- YCu<sub>7</sub>O<sub>12</sub> (space group Im-3): r²SCAN and PBEsol+U ε<sub>s</sub> 47.7
- ordered Ta<sub>0.5</sub>Nb<sub>0.5</sub>OI<sub>2</sub> (space group Cm): r²SCAN+rVV10 (remark: doubtful) hole effective mass (harmonic mean over directions) 1.373 m_0
- YAG (Y3Al5O12) (space group Ia-3d), interstitial O: r²SCAN with HSE06 band edges charge-state transition level (+1/0) referenced to the VBM 1.14 eV, charge-state transition level (+1/0) under the CBM 5.12 eV, charge-state transition level (0/−2) referenced to the VBM 3.53 eV, charge-state transition level (0/−2) under the CBM 2.72 eV
- Hf<sub>4</sub>CoC<sub>2</sub> (space group Cmcm): r2SCAN EFG tensor eigenvalue V<sub>zz</sub> for Co -8.75 ×10²¹ V/m², Co quadrupolar asymmetry parameter η<sub>Q</sub> 0.66, Co NQCC (absolute value) 88.9 MHz, highest-frequency Co NQR line 18.2 MHz, EFG tensor eigenvalue V<sub>zz</sub> for C 0.31 ×10²¹ V/m², C quadrupolar asymmetry parameter η<sub>Q</sub> 0.71
- TaW<sub>3</sub>SSe<sub>7</sub> (space group Cm): TASK calculated bandgap energy 0.00 eV
- Hf<sub>7</sub>B<sub>2</sub> (space group P-6m2), no spin: r2SCAN calculated bandgap energy 0.00 eV
- Ba<sub>2</sub>Ir<sub>2</sub>Sn<sub>2</sub>B (space group C2/m): r2SCAN EFG tensor eigenvalue V<sub>zz</sub> for B -2.74 ×10²¹ V/m², B quadrupolar asymmetry parameter η<sub>Q</sub> 0.09, B NQCC (absolute value) 2.69 MHz, highest-frequency B NQR line 1.35 MHz
- Y<sub>3</sub>ScO<sub>6</sub> (space group Cmc2<sub>1</sub>), Zr substituting for Sc, in the growth that favours it most: r²SCAN with HSE06 band edges E<sub>f</sub>(q = +1, E<sub>F</sub> = E<sub>VBM</sub>) -3.81 eV, E<sub>f</sub>(q = 0, E<sub>F</sub> = E<sub>VBM</sub>) 0.63 eV, E<sub>f</sub>(q = -1, E<sub>F</sub> = E<sub>VBM</sub>) 5.61 eV
- In2Te3 (space group C2/m): r²SCAN+rVV10 elastic modulus c<sub>11</sub> 21.8 GPa, elastic modulus c<sub>12</sub> 8.6 GPa, elastic modulus c<sub>13</sub> 13.0 GPa, elastic modulus c<sub>22</sub> 74.4 GPa, elastic modulus c<sub>23</sub> 14.2 GPa, elastic modulus c<sub>33</sub> 26.7 GPa
- Zr<sub>3</sub>SSe<sub>5</sub> (space group P3m1), at 1 GPa: r²SCAN+D3(BJ) calculated lowest direct bandgap 1.155 eV
- Hf2MnNi9 (space group P4/mmm): r2SCAN magnetic moment 0.47 μ_B/atom
- PdTeSe (space group P3m1): r²SCAN+rVV10 real part of the dielectric constant at a wavelength of 633 nm -22, imaginary part of the dielectric function at 633 nm 27